Computed values

| Crystal | Space group | Case | Functional | Result |
|---|---|---|---|---|
| Mg3Pt2Au | P4/mmm | -0.75% biaxial strain in the (110) plane | DFT-PBEsol | density of states within about 0.2 eV of the Fermi level 0.240 states/eV per atom; energy relative to the unstrained cell 1.098 meV/atom; mean in-plane stress, positive in tension -1.448 GPa |
| Ti6CrSb2 | Amm2 | - | DFT-PBEsol | density of states within about 0.2 eV of the Fermi level 1.101 states/eV per atom |
| ordered MnIn0.5Al0.5 | P4/mmm | - | optB86b-vdW | density of states within about 0.2 eV of the Fermi level 0.451 states/eV per atom; mean Fermi velocity 4.176 10⁵ m/s; spin polarisation near the Fermi level -26.32 % |
| AlCu | - | thin (010)-oriented layer, about 8 Å thick (on the ordered crystal's own axes), with In for the outermost Al | DFT-HSE06 | density of states within about 0.2 eV of the Fermi level 0.322 states/eV per atom |
| YCo | Cmcm | on the lattice of YGe | DFT (LDA) | density of states within about 0.2 eV of the Fermi level 1.137 states/eV per atom; mean Fermi velocity 1.863 10⁵ m/s; spin polarisation near the Fermi level -23.16 %; largest spin moment on one atom 0.561 μB |
| B4AlP3Sb2 | Imm2 | - | DFT-PBEsol | density of states within about 0.2 eV of the Fermi level 0.172 states/eV per atom |
| Mo3Pd2 | I4/mmm | - | DFT-r2SCAN | density of states within about 0.2 eV of the Fermi level 0.839 states/eV per atom |
| Cu3Se2 | R32 | +2.4% biaxial strain in the (0001) plane | DFT-PBEsol | density of states within about 0.2 eV of the Fermi level 0.662 states/eV per atom; energy relative to the unstrained cell 5.300 meV/atom; mean in-plane stress, positive in tension 2.476 GPa |